CoPdPt₆Si₂Ge₂ (P1), 2 + 2 superlattice by PBEsol -> avg. distance from Si to its 7 NNs 2.452 Å